Calculated properties

compound, method, work of separation [J/m²], shortest distance across [Å], interface dipole [eV]
Fm-3m YN(100)/P2_13 RuGe(100) junction, r2SCAN+rVV10, 2.20, 2.13, -1.64